We ran HSE on triclinic Zn₂GaMg (P-1, No. 2) and found that its unit-cell volume is 69.05 Å³ and its number of atoms in the cell is 4.
When Al3GaSb4 (P-43m) is calculated with PBE+D3, the unit-cell volume is 238.7 Å³ and the number of atoms in the cell is 8.
We ran r²SCAN on rhombohedral ScGe₃O₆H₃ (R3m, No. 160) and found that its unit-cell volume (hexagonal axes) is 549.6 Å³ and its number of formula units Z is 3.
We ran GGA-PBEsol on Sr2RhFeSi2 (P-4m2) and found that its unit-cell volume (6 atoms) is 137.9 Å³.
When rhombohedral Ga₂NP (R3m, No. 160) is calculated with MACE-MPA-0+D3(BJ) (machine-learned potential), the unit-cell volume (hexagonal axes) is 375.6 Å³ and the number of formula units Z is 6.
We ran r²SCAN on NbAl (Cm) and found that its unit-cell volume is 201.0 Å³ and its number of atoms in the cell is 12.
When Nb5V (Cmmm) is calculated with MACE-MPA-0 (machine-learned potential), the unit-cell volume is 210.3 Å³ and the number of formula units Z is 2.
When triclinic Li₂MgGeSe₃S (P1, No. 1) is calculated with B3LYP, the unit-cell volume is 194.5 Å³, the number of formula units Z is 1 and the volume per atom is 24.31 Å³.